First-principles data

Au6Cu2Ti3Zr (space group No. 107) was studied in GGA-PBEsol (remark: another spin order may be lower), where its total magnetic moment equals 1.23 μB/formula unit.
Within GGA-PBEsol, Ag3Ti (space group No. 194) (remark: other calculations of this phase find no net moment) is found to have a total magnetic moment of 0.89 μB/formula unit.
Within revTPSS, RuFeTi2 (space group No. 225) is found to have a total magnetic moment of 0.00 μB/formula unit.
Within r²SCAN+rVV10, BeCN2 (space group No. 62) is found to have a total magnetic moment of 0.00 μB/formula unit.
Within GGA-PBE, PdCo2 (space group P63/mmc) (remark: another spin order may be lower) is found to have a total magnetic moment of 4.04 μB/formula unit.
Within r²SCAN, NiZr2Si4SbTe (space group No. 107) is found to have a total magnetic moment of 0.00 μB/formula unit.
MoPt2-type Pt2V was studied in GGA-PBE, where its total magnetic moment equals 0.00 μB/formula unit.
Within r²SCAN, Co3YO6 (space group No. 12) is found to have a total magnetic moment of 0.00 μB/formula unit.
Within r²SCAN+U, FeCa2O4 (space group No. 139) is found to have a total magnetic moment of 4.00 μB/formula unit.
Within r²SCAN, RuBaSi (space group No. 129) is found to have a total magnetic moment of 0.10 μB/formula unit.
MnNiS4 (space group C2/m) was studied in HSE (remark: other calculations of this phase find no net moment), where its total magnetic moment equals 2.76 μB/formula unit.
MgSe (space group No. 129) was studied in r²SCAN+rVV10, where its total magnetic moment equals 0.00 μB/formula unit.
Within r²SCAN+rVV10, KAsTeO6 (space group No. 149) is found to have a total magnetic moment of 0.00 μB/formula unit.
CaNH (space group Pnma) was studied in r²SCAN, where its total magnetic moment equals 0.00 μB/formula unit.
Within r²SCAN+rVV10, BaAu2S8O28 (space group P-1) is found to have a total magnetic moment of 0.00 μB/formula unit.
Within r²SCAN, Cr2H2F3 (space group No. 15) is found to have a total magnetic moment of 0.00 μB/formula unit.
MoCr4N3 (space group No. 194) was studied in HSE (remark: not the ground state; doubtful), where its total magnetic moment equals 10.01 μB/formula unit.
Within r²SCAN, Cu2PtSi (space group Cmcm) is found to have a total magnetic moment of 0.00 μB/formula unit.
Ga2Sc2Y2O (space group No. 139) was studied in HSE, where its total magnetic moment equals 0.00 μB/formula unit.
Ni2N (space group P42/mnm) was studied in r²SCAN, where its total magnetic moment equals 0.00 μB/formula unit.
NiPtFe3Mn (space group No. 6) was studied in vdW-DF2 (remark: another spin order may be lower), where its total magnetic moment equals 9.44 μB/formula unit.
CoMo2Nb3 (space group No. 65) was studied in r²SCAN (remark: another spin order may be lower), where its total magnetic moment equals 1.16 μB/formula unit.
Within r²SCAN+rVV10, Ni2K3RbC4 (space group No. 164) is found to have a total magnetic moment of 0.00 μB/formula unit.
Within r²SCAN+U, B8 MnO is found to have a total magnetic moment of 0.00 μB/formula unit.